Computed values

DFT-r2SCAN gives AlSnO$_4$B (Pnma, no. 62) a field gradient Vzz (Al) of -2.77 ×10²¹ V/m², a field gradient's asymmetry (Al) of 0.54, a quadrupole coupling size (Al) of 9.81 MHz, a highest NQR line (Al) of 2.80 MHz, a field gradient Vzz (Sn) of -21.1 ×10²¹ V/m² and a field gradient's asymmetry (Sn) of 0.09.